DFT results

Sr<sub>4</sub>Bi<sub>2</sub>O (No. 139) by r2SCAN0 => total magnetic moment per formula unit 0.00 μB
Rb<sub>2</sub>Cr<sub>2</sub>O(AsO<sub>4</sub>)<sub>2</sub> (No. 62) by r2SCAN+U => magnetic moment 1.5 μB per formula unit
Er2NO (R-3m) by r2SCAN meta-GGA (remark: not the ground state) => net moment per formula unit 5.59 μB
NaHgSb (No. 129) by r2SCAN meta-GGA => magnetic moment 0.00 μB/formula unit
Ti<sub>4</sub>B<sub>4</sub>CN (No. 166) by r2SCAN meta-GGA => total magnetic moment per formula unit 0.00 μB
MnFePtNi (No. 47) by DFT (PBEsol) => magnetic moment per formula unit 0.00 μB
Fe<sub>2</sub>CoMnNi<sub>4</sub> (No. 47) by optB88-vdW (remark: another spin order may be lower) => total magnetic moment 12.52 μB per formula unit
Li<sub>3</sub>FeB<sub>3</sub>O<sub>7</sub> (No. 2) by PBE+U => total magnetic moment 0.00 μB per formula unit